DFT results

scacchite (MnCl2) (R-3m) by PET-OMATPES (a learned potential that was trained on r2SCAN), at its own relaxed structure and not DFT's → formation energy -1.66 eV per atom [measured: formation enthalpy -482.3 kJ/mol, or -1.666 eV/atom (298 K)]
CsGeSe4Sm (P212121) by vdW-DF3-opt2 → formation energy -1.17 eV per atom
C3K5N6 (Im-3m) by DFT (r2SCAN) → formation energy -0.47 eV per atom
Co4Ge7U3 (I4/mmm) by DFT (r2SCAN) → formation energy -0.37 eV per atom